First-principles data

Task: estimate the r2SCAN+U result for BiCrSnO6 (P42nm, tetragonal).
Answer: incompressibility 192 GPa

Q: What does r2SCAN give for Li4(O2)9 (P21/c, monoclinic)?
A: The incompressibility is 12 GPa.

Task: estimate the r2SCAN result for Mg10Si3O14F4 (Pnnm).
Answer: incompressibility 153 GPa

Q: What does r2SCAN give for Sc3Ni2Ag3 (P-62m)?
A: The incompressibility is 99 GPa.

Q: What does r2SCAN give for YPt5Ge2 (Immm, orthorhombic)?
A: The incompressibility is 176 GPa.

Task: estimate the r2SCAN+rVV10 result for CsAg2VSeS3 (Ama2, orthorhombic).
Answer: incompressibility 19 GPa

Task: estimate the PBEsol result for B5N2P2As (I-4m2).
Answer: incompressibility 205 GPa

Task: estimate the r2SCAN result for Zr2CuGa3 (Cm, monoclinic).
Answer: incompressibility 128 GPa

Q: What does r2SCAN give for La8GaAl7O24 (Pm-3m)?
A: The incompressibility is 211 GPa.

Q: What does BLYP, under hydrostatic pressure give for hausmannite (Mn3O4)?
A: The incompressibility is 96 GPa.
Experimentally, it has a bulk modulus of 137.4 GPa.

Q: What does r2SCAN give for V8Mn5Al3 (R3m)?
A: The incompressibility is 96 GPa.

Task: estimate the r2SCAN result for TcMn4Ge3 (P-31m, trigonal).
Answer: incompressibility 125 GPa